Computed values

Q: What does DFT-HSE06 give for Y₄SnN₃ (P6₃/mmc, No. 194)?
A: The calculated energy gap including spin-orbit interaction is 0.00 eV.

Q: What does r2SCAN+rVV10 give for C₁₁H₁₁NO₂ (P2₁/m, No. 11)?
A: The formation energy relative to the convex hull is 237 meV atom⁻¹, the cohesive energy is 4.97 eV per atom and the ρ_calc is 1.41 g/cm^3.

Task: estimate the DFT-r2SCAN result for V₂Mn₃Si (Cmmm, No. 65).
Answer: interband imaginary permittivity ε″ at 3 eV 20 and interband imaginary permittivity ε″ at 5 eV 11

Task: estimate the r2SCAN + spin-orbit coupling result for Cd₂P₃I (C2/c, No. 15).
Answer: intrinsic Seebeck coefficient at 900 K -433 uV/K

Q: What does DFT-r2SCAN give for Ga7Al24CrN32 (Cm) (remark: the magnetic order is undecided)?
A: The total magnetic moment per atom is 0.05 μ_B/atom.

Task: estimate the an estimate of Ce³⁺'s light (r2SCAN+U ΔSCF and a learned potential's force constants) result for Ba₄SrH₄(CN₂)₃ (P4/mbm, No. 127).
Answer: Ce(III) luminescence Stokes shift (est.) 0.53 eV and est. emission FWHM per band (Ce³⁺ doublet, 300 K) 379 meV

Task: estimate the r2SCAN+rVV10 result for RbBaAlTe₃ (Cmcm, No. 63).
Answer: Ba NQCC (absolute value) 35.8 MHz, max. NQR freq. (Ba) 20.5 MHz, Al-site Vzz -2.92 ×10²¹ V/m², EFG asymmetry parameter η at the Al site 0.37, Al NQCC (absolute value) 10.4 MHz and max. NQR freq. (Al) 3.03 MHz

Task: estimate the r2SCAN+rVV10 result for La₃YTe₆ (R3̄, No. 148).
Answer: Bader volume averaged over La sites 24.4 Å^3, Bader volume averaged over Y sites 16.2 Å^3 and Bader volume averaged over Te sites 46.8 Å^3

Task: estimate the DFT-r2SCAN result for Ba₃Ni₃Ga₈ (Immm, No. 71).
Answer: unscreened Drude plasma frequency ħω_p 3.13 eV, smallest eigenvalue of the unscreened plasma frequency tensor 2.86 eV, lowest bulk plasmon energy 11.68 eV, Q_LSP (−ε′/ε″) at 633 nm 0.10, absorptance averaged over the solar spectrum in the opaque limit 45 % and T_lum (film thickness 10 nm) 27 %

Q: What does DFT-r2SCAN give for WCr (Imma)?
A: The d ln μ/d ln V of the magnetic moment μ is 6.79 and the B is 227 GPa.

Task: estimate the r2SCAN+rVV10 with HSE06 band edges result for a Li_Ca center in SrCa₂P₂ (P3̄m1, No. 164).
Answer: (0/3+) CTL above the VBM 0.06 eV, (0/3+) CTL below the CBM 2.26 eV, (-/0) CTL above the VBM 0.45 eV and (-/0) CTL below the CBM 1.87 eV

Task: estimate the DFT-HSE06 result for Fe5W(PO4)6 (P1).
Answer: largest absolute integrated magnetization in any Fe atomic sphere 4.07 μB and largest absolute integrated magnetization in any W atomic sphere 0.42 μB